Calculated properties

Crystal & Symmetry & Method & Reflectance at 450 nm [%] & Reflectance at 550 nm [%] & Reflectance at 633 nm [%] & Reflectance at 650 nm [%] \\
\hline
Al$_6$Ga$_2$Zr & #12 & DFT-r2SCAN & 73 & 72 & 70 & 70 \\
Sr2Ru2As2N & C2/m & DFT-r2SCAN & 41 & 46 & 44 & 45 \\
Ga$_3$IrSc$_8$ & #186 & DFT-r2SCAN & 46 & 53 & 52 & 52 \\
Pt$_2$Sc$_2$Sr & #139 & DFT-r2SCAN & 35 & 51 & 55 & 54 \\
Ba$_5$FSi$_3$ & #140 & DFT-r2SCAN & 37 & 44 & 46 & 47 \\
GePt$_2$Rh & #69 & DFT-r2SCAN & 59 & 58 & 59 & 59 \\
Mg6NiPt5 & Cmmm & DFT-r2SCAN & 60 & 63 & 65 & 65 \\
inverse Heusler Fe$_2$GeRu & - & DFT-r2SCAN & 46 & 60 & 66 & 65 \\
Ba2AgAl7 & P-4m2 & DFT-r2SCAN & 60 & 59 & 59 & 58 \\
RaNb5O8 & P4/m & DFT-r2SCAN & 37 & 38 & 39 & 38 \\
KLi$_6$O$_6$Zr & #166 & DFT-r2SCAN & 4 & 4 & 2 & 2 \\
La$_3$Zn & #123 & DFT-r2SCAN & 67 & 63 & 62 & 62 \\
AlIrMgPt & #216 & DFT-r2SCAN & 51 & 56 & 58 & 59 \\
La$_5$Sn$_5$Zn$_2$ & #12 & DFT-r2SCAN & 46 & 47 & 50 & 50 \\
Mn$_3$ScSi$_2$ & #191 & DFT-r2SCAN & 49 & 53 & 52 & 51 \\
CuPtZn$_4$ & #12 & DFT-r2SCAN & 56 & 62 & 68 & 71 \\
Au$_4$Mg$_2$SrZn & #166 & DFT-r2SCAN & 73 & 64 & 67 & 68 \\
AgGa$_4$Ir$_3$La$_2$ & #115 & DFT-r2SCAN & 53 & 56 & 52 & 53 \\
Ag$_5$Sc$_6$Zn & #71 & DFT-r2SCAN & 40 & 34 & 43 & 45 \\
Y2MgIn & P4/mmm & DFT-r2SCAN & 51 & 53 & 55 & 56 \\
Al$_4$Mo$_2$Zr & #139 & DFT-r2SCAN & 44 & 50 & 51 & 52 \\
AuBa$_2$Ir$_3$Sn$_4$ & #115 & DFT-r2SCAN & 43 & 57 & 59 & 60 \\
La$_4$Pt$_3$Si & #25 & DFT-r2SCAN & 43 & 46 & 49 & 51 \\
UIr3 & Pm-3m & DFT-r2SCAN & 50 & 55 & 50 & 51 \\